DFT results

The (110) surface of Ge13Ru4Y3 (Pm-3n) (terminated by half a plane of Ru2Ge, with 3 Ge beneath) was studied in r2SCAN meta-GGA, where its work function equals 4.09 eV.

Within r²SCAN+rVV10 with HSE06 band edges, C on As's site in SrAs (P-62m) (site 2e at 0 0 0.3, in the growth that favours it most) is found to have a formation energy with Fermi level at valence band top (charge +1) of 3.28 eV, a formation energy with Fermi level at valence band top (charge 0) of 3.77 eV and a formation energy with Fermi level at valence band top (charge -1) of 4.79 eV.

Within GGA-PBEsol, CsH4N2Rb (Pm) (biaxially strained by -3% in the (001) plane) is found to have a volume of 15.4 Å³/atom.

A 2D slab of Br6Li2Pd (P-31m) (N = 4 layers) was studied in r²SCAN+D3(BJ), where its cleavage energy equals 0.21 J/m2.

Within HSE06 hybrid DFT, the (100) surface of O10Sn3Sr4 (I4/mmm) (O10Sn3Sr4-terminated, with O10Sn3Sr4 beneath, from the bulk band edges) is found to have a surface ionization energy of 5.67 eV.

MnPd2Ag (P4/mmm) was studied in r2SCAN meta-GGA, where its plasma frequency equals 4.06 eV, its rms Fermi velocity equals 5.38 ×10⁵ m/s, its resistivity times mean free path equals 19.1 ×10⁻¹⁶ Ω m², its lowest plasma frequency equals 4.03 eV, its highest plasma frequency equals 4.12 eV and its resistivity times mean free path along best axis equals 18.9 ×10⁻¹⁶ Ω m².

Within mTASK, Cd replacing In (next to 2 As and 2 P) in As3Ga4In2P3 (P1) (1-in-4 replacement) is found to have a calculated widest gap near the Fermi level of 1.042 eV and a calculated gap between filled and empty levels of 0.000 eV.

Cu2KP2Sc (P-3m1) was studied in r2SCAN meta-GGA, where its calculated band gap equals 0.00 eV.

AlCo2La2 (C2/c) was studied in r2SCAN meta-GGA, where its plasma frequency equals 1.78 eV, its rms Fermi velocity equals 1.93 ×10⁵ m/s, its resistivity times mean free path equals 32.5 ×10⁻¹⁶ Ω m², its lowest plasma frequency equals 1.59 eV, its highest plasma frequency equals 1.98 eV and its resistivity times mean free path along best axis equals 26.6 ×10⁻¹⁶ Ω m².

GaLa3O6 (Cmc21) was studied in HSE06 hybrid DFT, where its calculated least direct gap equals 5.62 eV and its calculated band gap with spin-orbit coupling equals 5.47 eV.

The (110) surface of wurtz-stannite CdLi2S4Si (Cd-terminated, with S beneath, from the bulk band edges) was studied in r2SCAN meta-GGA, where its surface electron affinity equals 2.96 eV.

IrMg2RuSn4 (Amm2) was studied in r2SCAN meta-GGA (remark: metallic, and in good metals electrons carry most of the heat), where its bulk over shear modulus equals 2.38, its longitudinal sound speed equals 4.36 km/s, its transverse sound speed equals 2.26 km/s, its mean sound speed equals 2.53 km/s, its Debye temperature equals 276 K and its minimum lattice thermal conductivity equals 0.66 W/(m K).

Within r²SCAN+rVV10, Cs2N4O14U (P21/c) is found to have a bulk modulus of 22 GPa.

Within r²SCAN and r²SCAN+rVV10, Ge2Hg3K2S8 (C2) (remark: signs depend on the cell's orientation) is found to have a Pockels coefficient (r32) of -0.83 pm/V and a Pockels coefficient (r22) of 0.62 pm/V.

Within HSE06 hybrid DFT, As4CuGaSi2 (Pc) is found to have a calculated band gap of 1.20 eV.

MoAl5 on AlN(000-1) was studied in r2SCAN meta-GGA, where its interface energy equals 1.82 J/m².